[r2SCAN] Cu2CdGeSe2S2 in Fmm2, no. 42 (remark: signs depend on the cell's orientation): piezoelectric strain coefficient (d15) = -3.4 pC/N, piezoelectric strain coefficient (d24) = 6.2 pC/N, piezoelectric strain coefficient (d31) = -1.6 pC/N, piezoelectric strain coefficient (d32) = 1.2 pC/N, piezoelectric strain coefficient (d33) = 1.9 pC/N
[r2SCAN] BiScIn2O6 in R3, no. 146 (remark: signs depend on the cell's orientation): piezoelectric strain coefficient (d11) = -2.0 pC/N, piezoelectric strain coefficient (d14) = -4.6 pC/N, piezoelectric strain coefficient (d15) = 4.3 pC/N, piezoelectric strain coefficient (d22) = -0.9 pC/N, piezoelectric strain coefficient (d31) = -4.2 pC/N, piezoelectric strain coefficient (d33) = 6.4 pC/N
[r2SCAN+rVV10 and r2SCAN] ordered CdTe0.25Se0.75 in Pmm2, no. 25 (remark: signs depend on the cell's orientation): piezoelectric strain coefficient (d15) = 8.6 pC/N, piezoelectric strain coefficient (d24) = -8.7 pC/N, piezoelectric strain coefficient (d31) = 4.2 pC/N, piezoelectric strain coefficient (d32) = -4.1 pC/N, piezoelectric strain coefficient (d33) = -0.2 pC/N
[r2SCAN+rVV10 and r2SCAN] Ba2CaBi2 in Cmc21 (remark: signs depend on the cell's orientation): piezoelectric strain coefficient (d15) = 3.3 pC/N, piezoelectric strain coefficient (d24) = -9.3 pC/N, piezoelectric strain coefficient (d31) = 1.9 pC/N, piezoelectric strain coefficient (d32) = -13.6 pC/N, piezoelectric strain coefficient (d33) = 16.4 pC/N
[r2SCAN+U and HSE06] Ni3FeSe4 in P-43m, no. 215 (remark: signs depend on the cell's orientation): piezoelectric strain coefficient (d11) = 1.6 pC/N, piezoelectric strain coefficient (d12) = -2.7 pC/N, piezoelectric strain coefficient (d13) = 0.4 pC/N, piezoelectric strain coefficient (d14) = 6.1 pC/N, piezoelectric strain coefficient (d15) = -2.6 pC/N, piezoelectric strain coefficient (d16) = 7.3 pC/N
[r2SCAN] HgSO4 in Pmn2_1, no. 31 (remark: signs depend on the cell's orientation): piezoelectric strain coefficient (d15) = -29.4 pC/N, piezoelectric strain coefficient (d24) = -3.8 pC/N, piezoelectric strain coefficient (d31) = -7.0 pC/N, piezoelectric strain coefficient (d32) = -0.3 pC/N, piezoelectric strain coefficient (d33) = 10.2 pC/N
[r2SCAN+rVV10 and r2SCAN] BaAg2SnSe3S in P1, no. 1 (remark: signs depend on the cell's orientation): piezoelectric strain coefficient (d21) = 0.7 pC/N, piezoelectric strain coefficient (d22) = 2.3 pC/N, piezoelectric strain coefficient (d23) = -1.5 pC/N, piezoelectric strain coefficient (d24) = -1.4 pC/N, piezoelectric strain coefficient (d25) = 3.0 pC/N, piezoelectric strain coefficient (d26) = -6.0 pC/N
[r2SCAN] Sc3BO6 in Cmc2_1, no. 36 (remark: signs depend on the cell's orientation): piezoelectric strain coefficient (d15) = 0.5 pC/N, piezoelectric strain coefficient (d24) = -8.1 pC/N, piezoelectric strain coefficient (d31) = -1.0 pC/N, piezoelectric strain coefficient (d32) = -4.9 pC/N, piezoelectric strain coefficient (d33) = 1.1 pC/N
[r2SCAN] ordered CuInTe0.5S1.5 in C2, no. 5 (remark: signs depend on the cell's orientation): piezoelectric strain coefficient (d34) = -2.5 pC/N, piezoelectric strain coefficient (d36) = -1.6 pC/N
[r2SCAN+U+rVV10 and HSE06] CoMnS2 in P-4m2 (remark: signs depend on the cell's orientation): piezoelectric strain coefficient (d15) = 10.4 pC/N, piezoelectric strain coefficient (d31) = 31.0 pC/N
[r2SCAN] ordered MgSn0.5Ge0.5N2 in Pmn2_1, no. 31 (remark: signs depend on the cell's orientation): piezoelectric strain coefficient (d15) = 6.1 pC/N, piezoelectric strain coefficient (d24) = 4.4 pC/N, piezoelectric strain coefficient (d31) = 2.3 pC/N, piezoelectric strain coefficient (d32) = 4.1 pC/N, piezoelectric strain coefficient (d33) = -7.0 pC/N
[r2SCAN+rVV10 and r2SCAN] Mg3In2Se6 in R3, no. 146 (remark: signs depend on the cell's orientation): piezoelectric strain coefficient (d11) = -0.5 pC/N, piezoelectric strain coefficient (d14) = 1.4 pC/N, piezoelectric strain coefficient (d15) = -10.6 pC/N, piezoelectric strain coefficient (d22) = 0.1 pC/N, piezoelectric strain coefficient (d31) = -5.2 pC/N, piezoelectric strain coefficient (d33) = 8.6 pC/N
[r2SCAN] Al2CO in Pna21 (remark: signs depend on the cell's orientation): piezoelectric strain coefficient (d15) = -0.7 pC/N, piezoelectric strain coefficient (d24) = -3.0 pC/N, piezoelectric strain coefficient (d31) = -2.5 pC/N, piezoelectric strain coefficient (d32) = -2.4 pC/N, piezoelectric strain coefficient (d33) = 7.0 pC/N
[r2SCAN] ordered Ga0.5Al0.5N in Pmc2_1, no. 26 (remark: signs depend on the cell's orientation): piezoelectric strain coefficient (d15) = -2.9 pC/N, piezoelectric strain coefficient (d24) = -2.9 pC/N, piezoelectric strain coefficient (d31) = -1.6 pC/N, piezoelectric strain coefficient (d32) = -1.6 pC/N, piezoelectric strain coefficient (d33) = 3.3 pC/N